First-principles data

* trigonal Bi4SnTe7 (0001) (No. 164), terminated by Te over Bi, Te and Bi, from the bulk band edges: r²SCAN+rVV10 surface ionisation energy 5.1 eV
* orthorhombic BaBi2Te4 (100) (No. 62): r²SCAN+rVV10 surface ionisation energy 4.7 eV
* tetragonal Mg4TeSe2S (114) (No. 115): r²SCAN+rVV10 surface ionisation energy 6.0 eV
* Hf2TiSe6, neutral Hf_{Ti} center in a sheet, 36 atoms per supercell: rMS-RPBEl ionisation energy 5.4 eV
* monoclinic Gd2Si2O7 (001) (No. 14), terminated by O over O and GdO2, from the bulk band edges: HSE06 surface ionisation energy 7.6 eV
* LiSb3O4Cl2 (Amm2), (110) surface, 3.7 Å film: HSE06 surface ionisation energy 6.2 eV
* triclinic NaP15 (1-11) (No. 2), terminated by 3 P over 3 P and 3 P, from the bulk band edges: HSE06 surface ionisation energy 5.8 eV
* orthorhombic Ni3V2O8 (110) (No. 64): r²SCAN surface ionisation energy 7.2 eV